First-principles data

crystal	space group	method	remark	result
Ta₆Ru₅Rh	C2/m, #12	r2SCAN meta-GGA	-	volume of the unit cell (Z = 2) 377.8 Å³
Ba₂PtPd	P2₁/m, #11	SG4	-	volume of the unit cell 227.3 Å³; number of atoms in the cell 8
Rh₂MnIn	Fm3̄m, #225	r2SCAN meta-GGA	-	unit cell volume (Z = 4) 244.3 Å³
Ti2TaNbSi8	Pm	r2SCAN meta-GGA	-	cell volume 174.4 Å³; number of formula units Z 1; volume per atom 14.53 Å³
LaCoIr	Imma	MACE-MPA-0 (machine-learned potential)	-	cell volume V (12 atoms) 215.9 Å³
CrRu₂In	R3̄m, #166	HSE06 hybrid DFT	not the ground state; doubtful	volume of the conventional unit cell (hexagonal axes) 180.6 Å³; number of formula units Z 3; volume per atom 15.05 Å³
CsRbCd2OSe2	P-1	HSE06 hybrid DFT	-	unit cell volume (14 atoms) 406.9 Å³
Lu₄RuIr	P4/mmm, #123	r2SCAN meta-GGA	-	unit-cell volume 138.8 Å³; number of formula units Z 1
InScN₂	P4̄m2, #115	DFT (PBE)	-	cell volume V 62.01 Å³; number of formula units Z 1
Ti₆RuTe₂	P6̄2m, #189	r2SCAN meta-GGA	-	volume of the unit cell 160.5 Å³; number of formula units Z 1
MnCo₄Al₅	P4/mmm, #123	DFT (PBEsol)	-	unit cell volume 114.9 Å³; number of formula units Z 1
Pd₂Al	Pnma, #62	MS2	-	cell volume (Z = 4) 170.0 Å³
lithium manganese phosphate (LiMnPO₄)	Pnma, #62	RPBE	-	conventional cell volume (Z = 4) 323.1 Å³
Lu₃Ni₆Al₂	Im3̄m, #229	r2SCAN meta-GGA	-	cell volume (44 atoms) 666.6 Å³; volume per atom 15.15 Å³
divanadium nitride (V₂N)	P4₂/mnm, #136	SCAN	-	unit cell volume 63.27 Å³; number of atoms in the cell 6
HfZrTaN3	C2/c	PET-OMAD-S (machine-learned potential)	-	unit cell volume (Z = 4) 268.0 Å³; volume per atom 11.16 Å³